According to r²SCAN with HSE06 band edges, an oxygen vacancy in Ca$_3$Ti$_2$O$_7$ [Cmc2$_1$] (site 4a at 0 0.32 0.55, in the growth that favours it most) (remark: further charges may be stable) has a ΔE$_f$(q = +2) with the Fermi energy at the VBM of -7.07 eV, a ΔE$_f$(q = +1) with the Fermi energy at the VBM of -3.02 eV and a ΔE$_f$(q = 0) with the Fermi energy at the VBM of 1.04 eV.
According to DFT-r2SCAN, Mg2Rh3P [R-3m] has a D(E$_F$) of 0.52 per eV per atom.
According to r²SCAN+U, Sr$_2$TmMoO$_6$ [C2/m] has an atomic volume of 13.7 Å³ per atom.
According to DFT-HSE06, WAlB$_4$ [P6/mmm] has an electronic density of states near the Fermi level (within about 0.2 eV) of 0.250 states/eV per atom, a Voigt–Reuss–Hill shear modulus of 119.8 GPa, an isotropic Young's modulus in the Voigt–Reuss–Hill (VRH) scheme of 310.3 GPa, a single-crystal elastic constant C11 of 586.4 GPa, a single-crystal elastic constant C12 of 205.4 GPa and a single-crystal elastic constant C13 of 74.50 GPa.
According to DFT-r2SCAN, TiCu$_5$Sn$_2$ [P4/mmm] has a titanium 3d density of states at the Fermi energy per eV per titanium atom of 1.31, a copper 3d density of states at the Fermi energy per eV per copper atom of 0.071, a tin 5s density of states at the Fermi energy per eV per tin atom of 0.013 and a tin 5p density of states at the Fermi energy per eV per tin atom of 0.19.
According to DFT-PBEsol, ordered PbGe$_{0.5}$Si$_{0.5}$P$_2$ [I$\bar{4}$] has an E$_f$ of 0.04 eV per atom.
According to r²SCAN+rVV10, Y$_3$Sc$_3$RuBi$_2$ [P$\bar{6}$2m] has a net spin magnetisation including spin-orbit coupling of 0.57 μB per formula unit.
At the DFT-PBEsol level, AuRhO$_2$ [P6$_3$/mmc] shows a Debye temperature from elastic wave velocities of 307.9 K.